We ran r2SCAN+rVV10 with HSE06 band edges on the LiBr(100)/Ta₂O₅(110) heterojunction and found that its valence offset (film less substrate) is 0.96 eV and its conduction offset (film less substrate) is 2.41 eV. When the InGaSb₂(100) [zincblende (110)]/SiGe(110) heterojunction is calculated with r2SCAN+rVV10 with HSE06 band edges, the valence offset (film less substrate) is 0.0127 eV and the conduction offset (film less substrate) is -0.883 eV.